With RPBE, we obtain for the (11-20) surface of Fe3Ni2Al5 (R-3m) an adsorption energy of N by RPBE of -1.24 eV.
Calculations on the (100) surface of Y2Ge (Pnma) with RPBE yield an adsorption energy of N by RPBE of -2.87 eV.